- P2Se in Cm: DFT (r2SCAN) electronic band gap at the r2SCAN level without SOC 0.56 eV
- C12H14O10 in P-1: DFT (r2SCAN) electronic band gap at the r2SCAN level without SOC 3.29 eV
- C6H18N4O4 in P2_1/c: DFT (r2SCAN) electronic band gap at the r2SCAN level without SOC 5.96 eV
- C7H8O2S in P2_1/c: DFT (r2SCAN) electronic band gap at the r2SCAN level without SOC 4.45 eV